Crystal	Space group	Theory	Result
hexagonal Bi<sub>2</sub>MgZr<sub>6</sub>	#189	DFT-r2SCAN	ρλ along the worst axis 44.1 ×10⁻¹⁶ Ω m²
hexagonal Cu<sub>3</sub>Mg<sub>2</sub>Zn	#194	DFT-r2SCAN	ρλ along the worst axis 15.5 ×10⁻¹⁶ Ω m²
TaNb14Sn	P4/mmm	DFT-r2SCAN	ρλ along the worst axis 7.93 ×10⁻¹⁶ Ω m²
orthorhombic CoRh<sub>5</sub>Y<sub>6</sub>	#65	DFT-r2SCAN	ρλ along the worst axis 34.0 ×10⁻¹⁶ Ω m²; spin polarisation of the current -5 %
Rb9Au3O2	P-3m1	DFT-r2SCAN	ρλ along the worst axis 70.9 ×10⁻¹⁶ Ω m²
tetragonal IrLa<sub>2</sub>Ni<sub>3</sub>Sn<sub>4</sub>	#115	DFT-r2SCAN	ρλ along the worst axis 24.3 ×10⁻¹⁶ Ω m²; spin polarisation of the current 7 %
orthorhombic Bi<sub>2</sub>Ga<sub>2</sub>La<sub>5</sub>	#64	r2SCAN+rVV10	ρλ along the worst axis 110 ×10⁻¹⁶ Ω m²; spin polarisation of the current 39 %
orthorhombic GaHf<sub>3</sub>Ru<sub>4</sub>	#47	DFT-r2SCAN	ρλ along the worst axis 23.7 ×10⁻¹⁶ Ω m²